Simulation summary

Crystal; Space group; Functional; Result
Al4IrSr; Pmma; r2SCAN meta-GGA; "Sr 4d contribution to N(E_F) in states per eV per Sr atom 0.25; Ir 5d contribution to N(E_F) in states per eV per Ir atom 0.24; Al 3p contribution to N(E_F) in states per eV per Al atom 0.25"
Ba3Pd4In4; I-43m; r2SCAN meta-GGA; "Ba 5d contribution to N(E_F) in states per eV per Ba atom 0.46; Pd 4d contribution to N(E_F) in states per eV per Pd atom 0.17; In 5s contribution to N(E_F) in states per eV per In atom 0.057; In 5p contribution to N(E_F) in states per eV per In atom 0.68"